r2SCAN meta-GGA predicts that La4Mg3Fe (P4/mmm) has a La 5d PDOS per atom integrated over occupied states of 2.7, a lanthanum 5d band centre (filled states only, Fermi level at zero) of -1.26 eV, a La 4f PDOS per atom integrated over occupied states of 0.1, a lanthanum 4f band centre (filled states only, Fermi level at zero) of -0.77 eV, a Fe 3d PDOS per atom integrated over occupied states of 6.5 and an iron 3d band centre (filled states only, Fermi level at zero) of -2.79 eV. HSE06 hybrid DFT gives ZnSnSbBi (R3m, #160) a N(E) within ~0.2 eV of EF of 0.124 states/eV per atom.